Computed values

Formula & Theory & Remark & Result \\
\hline
In0.625Ga0.375As0.125P0.875/In0.625Ga0.375P on In0.8125Ga0.1875P(001) & HSE06 + spin-orbit coupling & - & conduction band offset (In$_{0.625}$Ga$_{0.375}$P relative to In$_{0.625}$Ga$_{0.375}$As$_{0.125}$P$_{0.875}$) 0.0732 eV; valence band offset (In$_{0.625}$Ga$_{0.375}$As$_{0.125}$P$_{0.875}$ relative to In$_{0.625}$Ga$_{0.375}$P) 0.0364 eV; computed band gap E$_{g}$ of In$_{0.625}$Ga$_{0.375}$As$_{0.125}$P$_{0.875}$ 1.42 eV; computed band gap E$_{g}$ of In$_{0.625}$Ga$_{0.375}$P 1.53 eV \\
In0.5625Ga0.4375As0.75P0.25/In0.3125Ga0.6875As on GaP0.4375Sb0.5625(001) & HSE06 + spin-orbit coupling & - & conduction band offset (In$_{0.3125}$Ga$_{0.6875}$As relative to In$_{0.5625}$Ga$_{0.4375}$As$_{0.75}$P$_{0.25}$) -0.067 eV; valence band offset (In$_{0.5625}$Ga$_{0.4375}$As$_{0.75}$P$_{0.25}$ relative to In$_{0.3125}$Ga$_{0.6875}$As) -0.085 eV; computed band gap E$_{g}$ of In$_{0.5625}$Ga$_{0.4375}$As$_{0.75}$P$_{0.25}$ 0.889 eV; computed band gap E$_{g}$ of In$_{0.3125}$Ga$_{0.6875}$As 0.736 eV \\
β-In0.5Ga1.5O3/β-In0.25Ga1.75O3 on β-Al0.25In0.5Ga1.25O3(010) & a dielectric-dependent hybrid + spin-orbit coupling & - & conduction band offset (β-In$_{0.25}$Ga$_{1.75}$O$_{3}$ relative to β-In$_{0.5}$Ga$_{1.5}$O$_{3}$) 0.193 eV; computed band gap E$_{g}$ of β-In$_{0.5}$Ga$_{1.5}$O$_{3}$ 4.416 eV; computed band gap E$_{g}$ of β-In$_{0.25}$Ga$_{1.75}$O$_{3}$ 4.652 eV \\
Al$_{0.625}$Ga$_{0.375}$As$_{0.6875}$P$_{0.3125}$/GaAs$_{0.5}$P$_{0.5}$ heterojunction on GaAs$_{0.5}$P$_{0.5}$(001) & HSE06 + spin-orbit coupling & - & conduction band offset (GaAs$_{0.5}$P$_{0.5}$ relative to Al$_{0.625}$Ga$_{0.375}$As$_{0.6875}$P$_{0.3125}$) 0.320 eV; valence band offset (Al$_{0.625}$Ga$_{0.375}$As$_{0.6875}$P$_{0.3125}$ relative to GaAs$_{0.5}$P$_{0.5}$) -0.225 eV; computed band gap E$_{g}$ of Al$_{0.625}$Ga$_{0.375}$As$_{0.6875}$P$_{0.3125}$ 1.910 eV; computed band gap E$_{g}$ of GaAs$_{0.5}$P$_{0.5}$ 2.005 eV \\
InAs$_{0.1875}$Sb$_{0.8125}$/In$_{0.6875}$Al$_{0.3125}$As$_{0.0625}$Sb$_{0.9375}$ heterojunction on InAs$_{0.1875}$Sb$_{0.8125}$(001) & HSE06 + spin-orbit coupling & a layer has next to no gap & conduction band offset (In$_{0.6875}$Al$_{0.3125}$As$_{0.0625}$Sb$_{0.9375}$ relative to InAs$_{0.1875}$Sb$_{0.8125}$) 0.460 eV; valence band offset (InAs$_{0.1875}$Sb$_{0.8125}$ relative to In$_{0.6875}$Al$_{0.3125}$As$_{0.0625}$Sb$_{0.9375}$) 0.047 eV; computed band gap E$_{g}$ of InAs$_{0.1875}$Sb$_{0.8125}$ -0.016 eV; computed band gap E$_{g}$ of In$_{0.6875}$Al$_{0.3125}$As$_{0.0625}$Sb$_{0.9375}$ 0.490 eV \\
In$_{0.25}$Ga$_{0.75}$As$_{0.125}$Sb$_{0.875}$/In$_{0.5}$Al$_{0.5}$As$_{0.625}$Sb$_{0.375}$ heterojunction on GaSb(001) & HSE06 + spin-orbit coupling & - & conduction band offset (In$_{0.5}$Al$_{0.5}$As$_{0.625}$Sb$_{0.375}$ relative to In$_{0.25}$Ga$_{0.75}$As$_{0.125}$Sb$_{0.875}$) 0.100 eV; valence band offset (In$_{0.25}$Ga$_{0.75}$As$_{0.125}$Sb$_{0.875}$ relative to In$_{0.5}$Al$_{0.5}$As$_{0.625}$Sb$_{0.375}$) 0.493 eV; computed band gap E$_{g}$ of In$_{0.25}$Ga$_{0.75}$As$_{0.125}$Sb$_{0.875}$ 0.361 eV; computed band gap E$_{g}$ of In$_{0.5}$Al$_{0.5}$As$_{0.625}$Sb$_{0.375}$ 0.954 eV \\
In$_{0.5625}$Al$_{0.4375}$As$_{0.375}$P$_{0.625}$/In$_{0.5625}$Ga$_{0.4375}$As$_{0.3125}$P$_{0.6875}$ heterojunction on GaAs(001) & HSE06 + spin-orbit coupling & - & conduction band offset (In$_{0.5625}$Ga$_{0.4375}$As$_{0.3125}$P$_{0.6875}$ relative to In$_{0.5625}$Al$_{0.4375}$As$_{0.375}$P$_{0.625}$) -0.336 eV; valence band offset (In$_{0.5625}$Al$_{0.4375}$As$_{0.375}$P$_{0.625}$ relative to In$_{0.5625}$Ga$_{0.4375}$As$_{0.3125}$P$_{0.6875}$) -0.172 eV; computed band gap E$_{g}$ of In$_{0.5625}$Al$_{0.4375}$As$_{0.375}$P$_{0.625}$ 1.946 eV; computed band gap E$_{g}$ of In$_{0.5625}$Ga$_{0.4375}$As$_{0.3125}$P$_{0.6875}$ 1.438 eV \\
AlAs0.5625Sb0.4375/AlAs0.1875Sb0.8125 on InAs(001) & HSE06 + spin-orbit coupling & - & conduction band offset (AlAs$_{0.1875}$Sb$_{0.8125}$ relative to AlAs$_{0.5625}$Sb$_{0.4375}$) 0.291 eV; valence band offset (AlAs$_{0.5625}$Sb$_{0.4375}$ relative to AlAs$_{0.1875}$Sb$_{0.8125}$) -0.110 eV; computed band gap E$_{g}$ of AlAs$_{0.5625}$Sb$_{0.4375}$ 1.291 eV; computed band gap E$_{g}$ of AlAs$_{0.1875}$Sb$_{0.8125}$ 1.472 eV \\
Si$_{0.375}$Ge$_{0.625}$/Ge heterojunction on Ge(001) & HSE06 + spin-orbit coupling & - & conduction band offset (Ge relative to Si$_{0.375}$Ge$_{0.625}$) 0.216 eV; valence band offset (Si$_{0.375}$Ge$_{0.625}$ relative to Ge) -0.220 eV; computed band gap E$_{g}$ of Si$_{0.375}$Ge$_{0.625}$ 0.719 eV; computed band gap E$_{g}$ of Ge 0.716 eV \\
In$_{0.625}$Ga$_{0.375}$As$_{0.5625}$Sb$_{0.4375}$/AlSb heterojunction on GaSb(001) & HSE06 + spin-orbit coupling & - & conduction band offset (AlSb relative to In$_{0.625}$Ga$_{0.375}$As$_{0.5625}$Sb$_{0.4375}$) 1.085 eV; valence band offset (In$_{0.625}$Ga$_{0.375}$As$_{0.5625}$Sb$_{0.4375}$ relative to AlSb) 0.163 eV; computed band gap E$_{g}$ of In$_{0.625}$Ga$_{0.375}$As$_{0.5625}$Sb$_{0.4375}$ 0.207 eV; computed band gap E$_{g}$ of AlSb 1.456 eV \\
Ge$_{0.875}$Sn$_{0.125}$/Si$_{0.78125}$Ge$_{0.21875}$ heterojunction on Si$_{0.5}$Ge$_{0.5}$(001) & HSE06 + spin-orbit coupling & - & conduction band offset (Si$_{0.78125}$Ge$_{0.21875}$ relative to Ge$_{0.875}$Sn$_{0.125}$) -0.363 eV; valence band offset (Ge$_{0.875}$Sn$_{0.125}$ relative to Si$_{0.78125}$Ge$_{0.21875}$) 0.939 eV; computed band gap E$_{g}$ of Si$_{0.78125}$Ge$_{0.21875}$ 0.870 eV \\
Ba$_{0.5}$Pb$_{0.5}$Ti$_{0.75}$Ge$_{0.25}$O$_{3}$/AgSbO$_{3}$ heterojunction on AgSbO$_{3}$(001) & a dielectric-dependent hybrid + spin-orbit coupling & this method failed a lab check: barrier for electrons & conduction band offset (AgSbO$_{3}$ relative to Ba$_{0.5}$Pb$_{0.5}$Ti$_{0.75}$Ge$_{0.25}$O$_{3}$) -1.972 eV \\
β-Ga$_{2}$O$_{3}$/β-AlGaO$_{3}$ heterojunction on β-Al$_{0.5}$Ga$_{1.5}$O$_{3}$(001) & a dielectric-dependent hybrid + spin-orbit coupling & - & conduction band offset (β-AlGaO$_{3}$ relative to β-Ga$_{2}$O$_{3}$) 0.944 eV; computed band gap E$_{g}$ of β-Ga$_{2}$O$_{3}$ 5.150 eV; computed band gap E$_{g}$ of β-AlGaO$_{3}$ 6.190 eV \\
GaAs/In$_{0.1875}$Al$_{0.4375}$Ga$_{0.375}$P heterojunction on AlAs$_{0.375}$P$_{0.625}$(001) & HSE06 + spin-orbit coupling & - & conduction band offset (In$_{0.1875}$Al$_{0.4375}$Ga$_{0.375}$P relative to GaAs) -0.061 eV; valence band offset (GaAs relative to In$_{0.1875}$Al$_{0.4375}$Ga$_{0.375}$P) 0.854 eV; computed band gap E$_{g}$ of GaAs 1.410 eV; computed band gap E$_{g}$ of In$_{0.1875}$Al$_{0.4375}$Ga$_{0.375}$P 2.203 eV \\
In$_{0.375}$Ga$_{0.625}$As$_{0.375}$Sb$_{0.625}$/GaAs$_{0.125}$Sb$_{0.875}$ heterojunction on GaSb(001) & HSE06 + spin-orbit coupling & - & conduction band offset (GaAs$_{0.125}$Sb$_{0.875}$ relative to In$_{0.375}$Ga$_{0.625}$As$_{0.375}$Sb$_{0.625}$) 0.282 eV; valence band offset (In$_{0.375}$Ga$_{0.625}$As$_{0.375}$Sb$_{0.625}$ relative to GaAs$_{0.125}$Sb$_{0.875}$) -0.129 eV; computed band gap E$_{g}$ of In$_{0.375}$Ga$_{0.625}$As$_{0.375}$Sb$_{0.625}$ 0.284 eV; computed band gap E$_{g}$ of GaAs$_{0.125}$Sb$_{0.875}$ 0.438 eV \\
InP$_{0.9375}$Sb$_{0.0625}$/AlAs$_{0.5625}$P$_{0.125}$Sb$_{0.3125}$ heterojunction on In$_{0.4375}$Ga$_{0.5625}$As(001) & HSE06 + spin-orbit coupling & - & conduction band offset (AlAs$_{0.5625}$P$_{0.125}$Sb$_{0.3125}$ relative to InP$_{0.9375}$Sb$_{0.0625}$) 0.516 eV; valence band offset (InP$_{0.9375}$Sb$_{0.0625}$ relative to AlAs$_{0.5625}$P$_{0.125}$Sb$_{0.3125}$) -0.119 eV; computed band gap E$_{g}$ of InP$_{0.9375}$Sb$_{0.0625}$ 1.116 eV; computed band gap E$_{g}$ of AlAs$_{0.5625}$P$_{0.125}$Sb$_{0.3125}$ 1.513 eV \\